| crystal | symmetry | theory | result |
|---|---|---|---|
| GeSnS2Se2 | Cm | r²SCAN+D3(BJ) | unit cell volume 275.5 Å³; number of atoms in the cell 12 |
| WRh | Pm-3m, no. 221 | rev-vdW-DF2 | unit cell volume (2 atoms) 30.27 Å³ |
| V3GeC | Cmcm, no. 63 | r²SCAN | conventional cell volume (Z = 4) 238.4 Å³ |
| NaBiSnB12C7N12H16 | P1, no. 1 | r²SCAN+rVV10 | cell volume V 497.0 Å³; number of formula units Z 1 |